Computed values

Ta2PtAl5 intermetallic [P4/mmm]
functional: GGA-PBEsol
lowest optical phonon at the zone centre (negative if imaginary): 66.86 cm⁻¹

GeZrO3 [Amm2]
functional: GGA-PBEsol
lowest optical phonon at the zone centre (negative if imaginary): -209.2 cm⁻¹

2H-CuInO2
functional: GGA-PBEsol
lowest optical phonon at the zone centre (negative if imaginary): 36.92 cm⁻¹
mean lattice thermal conductivity at 300 K: 25.71 W/(m K)
lattice thermal conductivity across the c axis at 300 K: 21.81 W/(m K)
lattice thermal conductivity along the c axis at 300 K: 33.49 W/(m K)
mean lattice thermal conductivity at 300 K with a single isotope of each element: 26.23 W/(m K)

InGa2N3 (indium gallium nitride) [P3m1]
functional: GGA-PBEsol
lowest optical phonon at the zone centre (negative if imaginary): 83.84 cm⁻¹
mean lattice thermal conductivity at 300 K: 70.37 W/(m K)
lattice thermal conductivity across the c axis at 300 K: 81.17 W/(m K)
lattice thermal conductivity along the c axis at 300 K: 48.76 W/(m K)
mean lattice thermal conductivity at 300 K with a single isotope of each element: 76.77 W/(m K)

hexagonal La2O3 [P-3m1]
functional: GGA-PBEsol
lowest optical phonon at the zone centre (negative if imaginary): 104.0 cm⁻¹
mean lattice thermal conductivity at 300 K: 4.049 W/(m K)
lattice thermal conductivity across the c axis at 300 K: 4.067 W/(m K)
lattice thermal conductivity along the c axis at 300 K: 4.011 W/(m K)
mean lattice thermal conductivity at 300 K with a single isotope of each element: 4.050 W/(m K)

Hf2Si2SeS [P4mm]
functional: MACE-MPA-0 (machine-learned potential)
lowest optical phonon at the zone centre (negative if imaginary): 92.31 cm⁻¹

ordered Mg0.25Zn0.75Se [I-42m]
functional: PET-MAD-S 1.6 (machine-learned potential)
lowest optical phonon at the zone centre (negative if imaginary): 76.72 cm⁻¹
mean lattice thermal conductivity at 300 K: 14.60 W/(m K)
lattice thermal conductivity across the c axis at 300 K: 14.88 W/(m K)
lattice thermal conductivity along the c axis at 300 K: 14.02 W/(m K)
mean lattice thermal conductivity at 300 K with a single isotope of each element: 15.40 W/(m K)

hexagonal NiS, uniaxial strain ε = +2% along [1-100]
functional: SevenNet-l3i5 (machine-learned potential)
lowest optical phonon at the zone centre (negative if imaginary): 75.89 cm⁻¹